{"compound": "Cs2TiI4F2", "space_group": "C2/m", "method": "r2SCAN+rVV10", "calculated smallest valence-to-conduction band separation at the same k-point [eV]": 1.03, "calculated band gap in the presence of spin-orbit coupling [eV]": 0.93}
{"compound": "Bi3SbS6", "space_group": "Cmc2_1", "method": "r2SCAN+rVV10", "remark": "has imaginary modes; without LO-TO splitting", "top zone-centre optical mode [1/cm]": 315}
{"compound": "BiCa", "space_group": "P6_3/mmc", "method": "DFT (r2SCAN)", "superconducting pairing gap [meV]": 0.022, "relative spread of the superconducting gap [%]": 260, "London magnetic penetration depth [nm]": 49, "coherence length ξ [nm]": 7300, "phonon-enhanced Sommerfeld coefficient [mJ/(K² mol of formula units)]": 1.7, "N_↑(EF) + N_↓(EF) [per eV per atom]": 0.26}
{"compound": "TiGe2O6", "space_group": "C2/c", "method": "r2SCAN+U", "Γ_4ph/Γ_total of heat-carrying phonons at 300 K (r2SCAN+U, BTE) [%]": 34.3}
{"compound": "C15H11F3N2O2Pd", "space_group": "Cc", "method": "DFT (r2SCAN)", "r2SCAN gap without SOC [eV]": 2.57}
{"compound": "MgSc2Si2", "space_group": "P4/mbm", "method": "DFT (r2SCAN)", "average QTAIM charge of Sc [e]": 1.45, "average QTAIM charge of Mg [e]": 1.21, "average QTAIM charge of Si [e]": -2.05}
{"compound": "AgAlTe2", "space_group": "I-42d", "system": "holes", "method": "r2SCAN + SOC", "maximum S²σ/τ at 300 K [×10¹⁰ W/(m K² s)]": 6.7, "maximum S²σ/τ at 600 K [×10¹⁰ W/(m K² s)]": 21, "maximum S²σ/τ at 900 K [×10¹⁰ W/(m K² s)]": 34}
{"compound": "K2InBiO", "space_group": "P21/m", "method": "r2SCAN+rVV10", "energy separation between the two highest valence bands [eV]": 0.56}
{"compound": "CuAgZn2", "space_group": "I-4m2", "method": "DFT (r2SCAN)", "CIELAB lightness L*": 87, "CIELAB a* (+ red, − green)": -1, "CIELAB b*": 8, "chroma C*": 8}
{"compound": "KLiMnO2", "space_group": "C2/m", "method": "r2SCAN+U", "magnitude of the Li quadrupole coupling constant [MHz]": 0.091, "frequency of the uppermost Li NQR line [MHz]": 0.051, "electric field gradient Vzz at Mn [×10²¹ V/m²]": 6.54, "manganese electric field gradient (EFG) asymmetry parameter": 0.01, "magnitude of the Mn quadrupole coupling constant [MHz]": 52.2, "frequency of the uppermost Mn NQR line [MHz]": 15.7}
{"compound": "La3Pt8Al", "space_group": "R3m", "method": "DFT (r2SCAN)", "electric field gradient Vzz at Al [×10²¹ V/m²]": -1.85, "aluminum electric field gradient (EFG) asymmetry parameter": 0.00, "magnitude of the Al quadrupole coupling constant [MHz]": 6.56, "frequency of the uppermost Al NQR line [MHz]": 1.97}
{"compound": "B2 TiCo", "space_group": "Pm-3m", "method": "r2SCAN+SOC", "DOS within ~0.2 eV of EF [states/eV per atom]": 0.605, "largest single-site spin moment (m_max) [Bohr magnetons]": 1.363, "largest orbital moment magnitude on any atom [Bohr magnetons]": 0.039}